{"formula": "Al2V2O7", "sg": "C2/c, #15", "xc": "PBEsol+DMFT", "linear specific heat coefficient γ [mJ/(mol K²)]": 95.15}
{"formula": "PtCr2O6", "sg": "Pnnm, #58", "xc": "r²SCAN+U", "vib. entropy (50 K) [J/(mol K)]": 5.4, "vib. entropy (100 K) [J/(mol K)]": 23.4, "vib. entropy (200 K) [J/(mol K)]": 78.3, "vib. entropy (298 K) [J/(mol K)]": 134.1, "vib. entropy (600 K) [J/(mol K)]": 263.7, "vib. entropy (1000 K) [J/(mol K)]": 371.7}
{"formula": "Ba3Mg2In9", "sg": "Immm, #71", "xc": "DFT (r2SCAN)", "energy above the convex hull [meV/atom]": 33, "cohesive energy (E_coh) [eV atom⁻¹]": 2.71, "total density of states (TDOS) at E_F [per eV per atom]": 0.43, "γ_band [mJ/(mol K²)]": 14.1, "volumetric mass density [g/cm3]": 6.06}
{"formula": "Mg2SeS", "sg": "P-4m2", "xc": "DFT (r2SCAN)", "vib. entropy (50 K) [J/(mol K)]": 11.2, "vib. entropy (100 K) [J/(mol K)]": 35.2, "vib. entropy (200 K) [J/(mol K)]": 80.4, "vib. entropy (298 K) [J/(mol K)]": 114.4, "vib. entropy (600 K) [J/(mol K)]": 180.0, "vib. entropy (1000 K) [J/(mol K)]": 230.0}
{"formula": "amorphous 65SiO2·18.7Al2O3·6.2B2O3·10BaO", "xc": "r²SCAN+rVV10", "remark": "a learned potential made the glass", "vibrational entropy (300 K) [k_B per atom]": 1.83, "zero-point energy (ZPE) [meV/atom]": 99.4}
{"formula": "SrCa4P8", "sg": "C2/m, #12", "xc": "DFT (r2SCAN)", "vib. entropy (50 K) [J/(mol K)]": 23, "vib. entropy (100 K) [J/(mol K)]": 95, "vib. entropy (200 K) [J/(mol K)]": 240, "vib. entropy (298 K) [J/(mol K)]": 350, "vib. entropy (600 K) [J/(mol K)]": 563, "vib. entropy (1000 K) [J/(mol K)]": 725}
{"formula": "Fe46Co13Ti10B31 metallic glass", "xc": "DFT (r2SCAN)", "remark": "a learned potential made the glass", "vibrational entropy (300 K) [k_B per atom]": 2.71, "zero-point energy (ZPE) [meV/atom]": 56.7}
{"formula": "Ba2LaIr", "sg": "R3m, #160", "xc": "DFT (r2SCAN)", "energy above the convex hull [meV/atom]": 81, "cohesive energy (E_coh) [eV atom⁻¹]": 4.12, "total density of states (TDOS) at E_F [per eV per atom]": 0.58, "γ_band [mJ/(mol K²)]": 5.48, "volumetric mass density [g/cm3]": 5.58, "E_form (SOC) [eV atom⁻¹]": -0.304}
{"formula": "Ba2ZnTeO6", "sg": "Fm-3m", "xc": "DFT (r2SCAN)", "vib. entropy (50 K) [J/(mol K)]": 17, "vib. entropy (100 K) [J/(mol K)]": 66, "vib. entropy (200 K) [J/(mol K)]": 161, "vib. entropy (298 K) [J/(mol K)]": 237, "vib. entropy (600 K) [J/(mol K)]": 392, "vib. entropy (1000 K) [J/(mol K)]": 515}
{"formula": "HfNbSnS6", "sg": "P312, #149", "xc": "PBEsol+DMFT", "linear specific heat coefficient γ [mJ/(mol K²)]": 5.238}
{"formula": "Hf2V3Ir", "sg": "R-3m, #166", "xc": "DFT (r2SCAN)", "energy above the convex hull [meV/atom]": 0.0, "cohesive energy (E_coh) [eV atom⁻¹]": 6.16, "total density of states (TDOS) at E_F [per eV per atom]": 0.40, "γ_band [mJ/(mol K²)]": 5.70, "volumetric mass density [g/cm3]": 12.04, "E_form (SOC) [eV atom⁻¹]": -0.530}
{"formula": "Ca5SeS4", "sg": "C2/m, #12", "xc": "DFT (r2SCAN)", "vib. entropy (50 K) [J/(mol K)]": 16, "vib. entropy (100 K) [J/(mol K)]": 79, "vib. entropy (200 K) [J/(mol K)]": 203, "vib. entropy (298 K) [J/(mol K)]": 292, "vib. entropy (600 K) [J/(mol K)]": 460, "vib. entropy (1000 K) [J/(mol K)]": 586}
{"formula": "W2IrRh", "sg": "P4/mmm, #123", "xc": "PET-OMAD-S (machine-learned potential)", "lowest zone-center optical phonon frequency (negative if imaginary) [cm-1]": 111.3, "average linear thermal expansion coefficient at 300 K [ppm/K]": 5.503, "linear thermal expansion coefficient perpendicular to the c axis at 300 K [ppm/K]": 5.011, "linear thermal expansion coefficient parallel to the c axis at 300 K [ppm/K]": 6.488, "heat-capacity-weighted average of the mode Grüneisen parameters at 300 K": 1.828, "C_p at 300 K [J/(mol K)]": 96.48}
{"formula": "Au4In3Ge", "sg": "Pmm2, #25", "xc": "DFT (r2SCAN)", "energy above the convex hull [meV/atom]": 57, "cohesive energy (E_coh) [eV atom⁻¹]": 3.25, "total density of states (TDOS) at E_F [per eV per atom]": 0.29, "γ_band [mJ/(mol K²)]": 5.44, "volumetric mass density [g/cm3]": 12.21, "E_form (SOC) [eV atom⁻¹]": -0.158}
{"formula": "alpha-B", "sg": "R-3m", "xc": "DFT (r2SCAN)", "lowest zone-center optical phonon frequency (negative if imaginary) [cm-1]": 487.0, "average linear thermal expansion coefficient at 300 K [ppm/K]": 3.513, "linear thermal expansion coefficient perpendicular to the c axis at 300 K [ppm/K]": 3.800, "linear thermal expansion coefficient parallel to the c axis at 300 K [ppm/K]": 2.940, "heat-capacity-weighted average of the mode Grüneisen parameters at 300 K": 0.912, "C_p at 300 K [J/(mol K)]": 10.83, "experiment": "B (phase not stated): linear thermal expansion coefficient 5 10⁻⁶/K (296 K, boron fibre, density 2.4 g/cm3), linear thermal expansion coefficient 5 10⁻⁶/K (273 to 373 K); B (β, R-3m): linear thermal expansion coefficient 5 10⁻⁶/K (273 to 373 K), Grüneisen parameter 1 (high-temperature limit, thermal expansion data); B (β-rhombohedral, R-3m): heat capacity 11.166 J/(mol K) (300 K)"}
{"formula": "Zn2GeSe4", "sg": "I-42m", "xc": "DFT (r2SCAN)", "vib. entropy (50 K) [J/(mol K)]": 34.3, "vib. entropy (100 K) [J/(mol K)]": 94.5, "vib. entropy (200 K) [J/(mol K)]": 189.7, "vib. entropy (298 K) [J/(mol K)]": 253.4, "vib. entropy (600 K) [J/(mol K)]": 371.7, "vib. entropy (1000 K) [J/(mol K)]": 459.9}